DFT results

Within r²SCAN, intermetallic PdAu2Bi in P4/mmm is found to have a convex hull distance ΔE_hull of 129 meV per atom, an E_coh per atom of 3.33 eV atom⁻¹, a D(EF) of 0.36 per eV per atom, a γ_bare of 3.36 mJ/(mol K²), a density of 14.94 g/cm^3 and a formation enthalpy with spin-orbit coupling of 0.030 eV atom⁻¹.
intermetallic Ti3MnCo2 in P4/mmm was studied in r²SCAN, where its convex hull distance ΔE_hull equals 2 meV per atom, its E_coh per atom equals 4.78 eV atom⁻¹, its D(EF) equals 0.44 per eV per atom, its γ_bare equals 6.24 mJ/(mol K²) and its density equals 6.66 g/cm^3.
the silver fluoride AgF in P2_1/m was studied in r²SCAN, where its convex hull distance ΔE_hull equals 9 meV per atom, its E_coh per atom equals 3.02 eV atom⁻¹, its D(EF) equals 0.03 per eV per atom, its γ_bare equals 0.16 mJ/(mol K²) and its density equals 7.35 g/cm^3. As measured, AgF (Fm-3m) has a cohesive energy of 136 kcal/mol (six-coordinate structure) and a density of 7.076 g/cm³ (293 K).
Within r²SCAN, Hf3TiAs2P2 in P3m1 is found to have a convex hull distance ΔE_hull of 4 meV per atom, an E_coh per atom of 5.85 eV atom⁻¹, a D(EF) of 0.28 per eV per atom, a γ_bare of 5.20 mJ/(mol K²), a density of 9.11 g/cm^3 and a formation enthalpy with spin-orbit coupling of -1.319 eV atom⁻¹.